DFT results

DFT-r2SCAN predicts that Co2Ga2IrMn2Ni in P-4m2 has a states at Fermi level with spin-orbit coupling of 0.31 per eV per atom.